| Compound | Space group | Functional | Remark | Result |
|---|---|---|---|---|
| EuYbSn | P6₃/mmc | r2SCAN | - | unit cell volume (6 atoms) 180.9 Å³ |
| ZrMoO4 | I41/amd | r2SCAN+rVV10 | - | unit cell volume (24 atoms) 249.8 Å³ |
| CsRbCu2BrCl3 | Cm | PBEsol | - | unit cell volume 436.2 Å³; number of atoms in the cell 16; volume per atom 27.26 Å³ |
| MgTi₃Fe₄ | R-3m | r2SCAN | doubtful | unit cell volume (hexagonal axes, 24 atoms) 340.9 Å³; volume per atom 14.21 Å³ |
| La2PdPtSi2 | Pc | PBEsol | - | unit cell volume 259.6 Å³; number of formula units Z 2 |
| Si₅C | Imm2 | MACE-MPA-0 (machine-learned potential) | doubtful: it relaxed to a cell whose proportions differ from the given one's by over 8% | unit cell volume (Z = 2) 196.0 Å³ |
| LiY₂Mg₂AlB₁₂ | Pnma | r2SCAN | - | unit cell volume (Z = 4) 715.0 Å³ |
| SnGe₃ | R3m | PBEsol | - | unit cell volume (hexagonal axes) 309.2 Å³; number of formula units Z 3 |
| rock-salt LaSb | Fm-3m | PET-OMat-S (machine-learned potential) | - | unit cell volume 280.9 Å³; number of atoms in the cell 8; volume per atom 35.11 Å³ |
| Cu₃Se₂ | P-42₁m | r2SCAN | - | unit cell volume (10 atoms) 173.1 Å³ |
| C₁₃H₈BrNOS | P2₁ | r2SCAN+rVV10 | - | unit cell volume (Z = 2) 552.5 Å³; volume per atom 11.05 Å³ |
| MoSTe | Imma | MACE-MPA-0 (machine-learned potential) | - | unit cell volume (Z = 4) 248.3 Å³; volume per atom 20.69 Å³ |
| langbeinite-type K₂Mn₂(SO₄)₃ | - | r2SCAN+U | - | unit cell volume (Z = 4) 1044 Å³ |
| Sc₄S₂TeSeCl₄ | Cm | HSE06+D3 | - | unit cell volume (Z = 2) 615.1 Å³ |
| AlCu | P3m1 | PBEsol | - | unit cell volume 53.92 Å³; number of atoms in the cell 4 |
| In2AlP3 | P3m1 | PET-OMAD-S (machine-learned potential) | - | unit cell volume 142.0 Å³; number of formula units Z 1; volume per atom 23.67 Å³ |
| TiNi₂Al₅ | I4/mmm | SG4 | - | unit cell volume (16 atoms) 218.3 Å³; volume per atom 13.64 Å³ |
| CrPSiO | Pmc2₁ | PBEsol | not the ground state | unit cell volume 129.2 Å³; number of formula units Z 2 |
| CdHgZn₃Te₅ | R3m | MACE-MPA-0 (machine-learned potential) | - | unit cell volume (hexagonal axes, 30 atoms) 976.0 Å³ |
| LiAgF₂ | Pmma | PBEsol | - | unit cell volume (8 atoms) 103.4 Å³; volume per atom 12.92 Å³ |
| CsGdTe₄ | P4/nbm | r2SCAN | - | unit cell volume 458.6 Å³; number of formula units Z 2 |
| In₃GaSb₄ | I-42m | SOGGA11 | - | unit cell volume 543.8 Å³; number of formula units Z 2; volume per atom 33.99 Å³ |
| GaInP₂ | P3m1 | revPBE | - | unit cell volume 96.98 Å³; number of formula units Z 1 |
| Sc₆CoNi | Pmmm | PBEsol | - | unit cell volume 155.6 Å³; number of formula units Z 1; volume per atom 19.45 Å³ |